compound & symmetry & method & remark & total magnetic moment [μB per formula unit] \\
\hline
K4CaZnTe4 & I222 & DFT-r2SCAN & - & 0.00 \\
HgCr₂Se₄ & Fd-3m, No. 227 & r2SCAN+D3 & D3 may have made this false & 6.00 \\
Ti₂W₂AgCu₅ & P4mm, No. 99 & DFT-PBEsol & - & 0.39 \\
L12 LiAu₃ & - & DFT-r2SCAN & - & 0.00 \\
TiWRe2 & Fm-3m & r2SCAN+rVV10 & - & 0.00 \\
CrTaN₂ & P4/mmm, No. 123 & DFT-PBE & another spin order may be lower & 2.31 \\
Mg₂Ga₂Se₅ & Imm2, No. 44 & DFT-r2SCAN & - & 0.00 \\
Pt₄GeAs₇ & R3, No. 146 & DFT-r2SCAN & - & 0.00 \\
Mn₅Si₂O₁₀ & P2₁/c, No. 14 & r2SCAN+U & - & 0.00 \\
Co₅Pd & P4/mmm, No. 123 & AM05 & - & 8.48 \\
MgAl₂TiN₄ & P-3m1, No. 164 & DFT-r2SCAN & - & 0.00 \\
NaFe2Pt3 & P6/mmm & DFT-r2SCAN & - & 7.43 \\
Ba₂RhH₆ & Fm-3m, No. 225 & DFT-r2SCAN & - & 0.00 \\
LiAlS₂ & Pna2₁, No. 33 & DFT-r2SCAN & - & 0.00 \\
ZrNbTc2 & Fm-3m & DFT-r2SCAN & - & 0.00 \\
LiMn₂CuP₂ & P4₂22, No. 93 & DFT-r2SCAN & - & 0.00 \\
NpP & Pm-3m, No. 221 & DFT-HSE06 & another spin order may be lower & 3.85 \\
ScZrS & P4/nmm, No. 129 & DFT-r2SCAN & - & 0.35 \\
Sr₁₅PdTi₁₆O₄₈ & I4mm, No. 107 & DFT-HSE06 & - & 0.00 \\
Fe₂Co₃Pt₇Cu₂ & P4mm, No. 99 & PW91 & another spin order may be lower & 13.63 \\